Simulation summary

With SevenNet-0 (machine-learned potential), we obtain for tetragonal EuIr₂Ge₂ [I4/mmm, #139] a volume of the conventional unit cell (10 atoms) of 188.8 Å³ and a volume per atom of 18.88 Å³.
Calculations on orthorhombic Sc₃Mn₂IrGe₃ [Amm2, #38] with N12 yield a conventional cell volume of 279.1 Å³, a number of atoms in the cell of 18 and a volume per atom of 15.51 Å³.
Calculations on monoclinic ZrNb₅ [P2/m, #10] with DFT (PBE) yield a volume of the unit cell of 113.2 Å³ and a number of formula units Z of 1.
Calculations on rhombohedral GaS [R3̄m, #166] with DFT-LDA yield a volume of the conventional unit cell (hexagonal axes) of 250.3 Å³ and a number of formula units Z of 6.